Calculations on TiRuGe (Ima2) with r²SCAN with spin–orbit coupling (remark: The undoped crystal's own electrons and holes change the coefficient by 10 μV/K or more up to 10²¹ per cm³ at 300 K, up to 10²¹ at 600 K and up to 10²¹ at 900 K, and the second set's often at heavier doping and lower temperature too. Those values, of which some even have their sign reversed, hang on the overlap, and on giving electrons and holes the same relaxation time. HSE06 gives these bands no gap) yield a Seebeck coefficient Sa of the undoped material at room temperature of -5 uV/K, a Seebeck coefficient Sa of the undoped material at 600 K of -12 uV/K, a Seebeck coefficient Sa of the undoped material at 900 K of -18 uV/K, a b-axis Seebeck coefficient αb (undoped, T = 300 K) of -2 uV/K, a b-axis Seebeck coefficient αb (undoped, T = 600 K) of -1 uV/K and a b-axis Seebeck coefficient αb (undoped, T = 900 K) of -2 uV/K.

With non-SCC DFTB (tight binding), we obtain for silica (P6₃22) (+1.6% [0001] uniaxial strain) a total energy per atom referenced to zero strain of 2.630 meV atom⁻¹ and an applied uniaxial stress (σ > 0 for tension) of 3.628 GPa.